Computed values

With r2SCAN, we obtain for palladium zinc antimonide (Pd₆Zn₅Sb) in No. 65 a ρλ product along the least favorable axis of 16.1 ×10⁻¹⁶ Ω m². Calculations on vanadium iron germanide (V₆FeGe) in No. 200 with r2SCAN yield a second-highest principal plasma energy divided by the highest of 1, a solar absorptance αs (flat surface) of 34 %, a visible light transmittance of a film 200 nm thick of 0.00 %, a plasmonic FOM (−Re ε/Im ε) at 555 nm of 0.17, an optical reflectance for 555 nm light of 62 % and a variation of reflectance R with polarisation at 555 nm of 0 points.